* Ga2MnCr3 (P4mm): r2SCAN unit cell volume 83.64 Å³, number of formula units Z 1
* Ba3Ce4O9 (R3): MACE-MPA-0 (machine-learned potential) unit cell volume (hexagonal axes) 912.6 Å³, number of atoms in the cell 48, volume per atom 19.01 Å³
* YO2H2Cl (P21/m): r2SCAN+rVV10 unit cell volume (Z = 2) 139.7 Å³, volume per atom 11.64 Å³
* Mo2WNbS8 (P3m1): PBE+D3(BJ) unit cell volume (12 atoms) 211.4 Å³, volume per atom 17.61 Å³
* GaCa3N3 (P63/m): HSE06 unit cell volume (14 atoms) 224.3 Å³
* SnPSe (Immm): r2SCAN+SOC unit cell volume 342.8 Å³, number of formula units Z 4
* K2NiSb2 (Cmcm): r2SCAN+rVV10 unit cell volume 607.0 Å³, number of atoms in the cell 20
* Heusler SnFe2Ti: SevenNet-l3i5 (machine-learned potential) unit cell volume (Z = 4) 220.2 Å³
* AgMg2Sc (Fm-3m): r2SCAN unit cell volume (16 atoms) 314.9 Å³
* CrLaH6 (R-3m): HSE06 (remark: not the ground state) unit cell volume (hexagonal axes, Z = 3) 229.4 Å³, volume per atom 9.557 Å³
* MoZrSiN (R3m): r2SCAN unit cell volume (hexagonal axes) 171.3 Å³, number of formula units Z 3, volume per atom 14.27 Å³
* Al2CuCo2 (Cm): PET-OMat-S (machine-learned potential) unit cell volume (10 atoms) 123.9 Å³
* Zn5Mg5Te6Se4 (P-4m2): HSE06 unit cell volume 567.6 Å³, number of formula units Z 1
* MgCd3S4 (P-43m): rev-vdW-DF2 unit cell volume 198.2 Å³, number of atoms in the cell 8
* Zn5Pt4Rh (P4/mmm): r2SCAN unit cell volume (Z = 1) 139.3 Å³, volume per atom 13.93 Å³
* NiY3 (Pnma): r2SCAN unit cell volume 427.2 Å³, number of atoms in the cell 16
* Ga2B2NAs3 (Cm): HSE06 unit cell volume 243.4 Å³, number of formula units Z 2
* ThSi2-type USi2: PBE unit cell volume 215.9 Å³, number of formula units Z 4
* Al2Pt2Rh (P-3m1): r2SCAN unit cell volume (Z = 1) 75.16 Å³
* kesterite-type ZnCu2GeSe4: r2SCAN+D3 unit cell volume 342.2 Å³, number of formula units Z 2
* PdFe2S4 (P21/c): r2SCAN+rVV10 unit cell volume (14 atoms) 266.8 Å³
* C11b NbSi2: MACE-MPA-0 (machine-learned potential) unit cell volume 88.31 Å³, number of formula units Z 2, volume per atom 14.72 Å³
* AgKTe (P63/mmc): r2SCAN unit cell volume 190.8 Å³, number of atoms in the cell 6, volume per atom 31.80 Å³
* 1T-SnSSe: LDA unit cell volume (Z = 1) 68.76 Å³, volume per atom 22.92 Å³